| crystal | space group | functional | result |
|---|---|---|---|
| cubic AlV$_{2}$Se$_{4}$ | Fd-3m, No. 227 | r²SCAN | volume of the unit cell 1194 Å³; number of atoms in the cell 56; volume per atom 21.32 Å³ |
| PuTl3 | Pm-3m | HSE06 | volume of the unit cell (Z = 1) 108.4 Å³ |